Formula & Space group & Method & Remark & Formation energy from the elements [eV per atom] \\
\hline
orthorhombic barium aluminum antimonide Ba3Al2Sb4 & #43 & DFT (r2SCAN) & - & -0.80 \\
PdPtNi2Ge2 & P4mm & RPA@r2SCAN & - & -0.40 \\
orthorhombic barium terbium oxide BaTb2O4 & #62 & DFT (r2SCAN) & - & -3.58 \\
orthorhombic CdCu2S4Si & #40 & SCAN+rVV10 & doubtful: it includes the strain energy of another functional's geometry & -0.50 \\
orthorhombic TiPt2 intermetallic & #63 & MACE-MPA-0 (machine-learned potential) & - & -0.88 \\
tetragonal Ni2Rh5 intermetallic & #139 & DFT (r2SCAN) & - & 0.03 \\
trigonal strontium calcium fluoride Sr2CaF6 & #151 & r2SCAN+rVV10 & - & -4.27 \\
Ba3As2 & R-3c & r2SCAN+rVV10 & - & -1.28 \\